## cesium hexafluoroarsenate (space group R-3, rhombohedral)
DFT (r2SCAN) results
dNN(As–F): 1.74 Å
dNN(Cs–F): 3.13 Å

## MnBO₃ (space group C2/c, monoclinic)
r²SCAN+U results
bulk modulus: 160 GPa

## hexagonal Sb₂Te
r²SCAN+rVV10 results
imaginary part of the dielectric constant due to interband transitions at 0.5 eV: 46
imaginary part of the dielectric constant due to interband transitions at 0.75 eV: 43
imaginary part of the dielectric constant due to interband transitions at 1 eV: 48
imaginary part of the dielectric constant due to interband transitions at 1.25 eV: 54
imaginary part of the dielectric constant due to interband transitions at 1.5 eV: 60
imaginary part of the dielectric constant due to interband transitions at 2 eV: 51

## orthorhombic calcium hafnate(101) slab
r²SCAN+rVV10 results
E_surf: 1.62 J/m^2